Calculated properties

r2SCAN predicts that Sn-119 Moessbauer spectrometry of Zr$_{5}$Sn$_{2}$Ge$_{2}$ (space group Cmce) has a Sn isomer shift relative to CaSnO$_{3}$ or SnO$_{2}$ of 1.86 mm/s, a QS(Sn) of -1.27 mm/s, an electric field gradient V$_{zz}$ at Sn of 14.9 ×10²¹ V/m² and a (V$_{xx}$ − V$_{yy}$)/V$_{zz}$ at the Sn site of 0.43. HSE06 predicts that BaB2HfO6 (space group R-3) (+1% uniaxial strain along [11-20]) has a unit-cell parameter c of 17.08 Å, a mass per unit volume of 5.473 g/cm3, a mean nearest-neighbor separation of 1.583 Å, a shortest B–X distance (X in the first shell) of 1.369 Å, a largest B–ligand distance in the first coordination shell of 1.371 Å and a mean transverse strain ε$_{trans}$ of -0.379 %.